At the rev-vdW-DF2 level, HgF (I4/mmm) shows a conventional cell volume of 151.1 Å³ and a number of atoms in the cell of 8.
At the r2SCAN level, La2Sn2O7 (Fd-3m) shows a conventional cell volume of 1236 Å³ and a number of atoms in the cell of 88.
At the r2SCAN level, B4P3Sb (I-42m) shows a conventional cell volume of 208.3 Å³ and a number of atoms in the cell of 16.
According to PBEsol, Cd₄Te₃Se (P4̄3m) has a conventional cell volume (8 atoms) of 262.0 Å³.
According to PBE, WAlSb (Fmm2) has a conventional cell volume of 209.0 Å³, a number of formula units Z of 4 and a volume per atom of 17.41 Å³.
At the r²SCAN+U level, NiSO₄ (Cmcm) shows a conventional cell volume of 257.0 Å³ and a number of formula units Z of 4.
According to revTPSS, tetragonal AgInS₂ has a conventional cell volume (16 atoms) of 395.7 Å³ and a volume per atom of 24.73 Å³.
At the r2SCAN level, VTlH (P21/m) shows a conventional cell volume (6 atoms) of 89.52 Å³.
According to PBEsol, MoPt (P4/nmm) has a conventional cell volume (4 atoms) of 60.52 Å³.
According to rigid-ion Morse (force field), MgZn₃O₄ (Amm2) has a conventional cell volume of 196.1 Å³, a number of atoms in the cell of 16 and a volume per atom of 12.26 Å³.
According to PBE, TaIr₂NiSi₄ (Pm) has a conventional cell volume of 114.1 Å³ and a number of atoms in the cell of 8.
According to r2SCAN, PbTi2SnO6 (P4/mmm) has a conventional cell volume (Z = 1) of 121.0 Å³.
At the r2SCAN level, Fe₇Al (Im3̄m) shows a conventional cell volume (16 atoms) of 190.6 Å³.
At the r2SCAN level, NaSr₂Co₈Be₆Si₂ (P4/mmm) shows a conventional cell volume (19 atoms) of 274.4 Å³.
According to r²SCAN+rVV10, Cs₂BeI₄ (C2/m) has a conventional cell volume of 1221 Å³ and a number of formula units Z of 4.
According to r²SCAN+rVV10, Li₄Au (I4/m) has a conventional cell volume of 157.8 Å³ and a number of atoms in the cell of 10.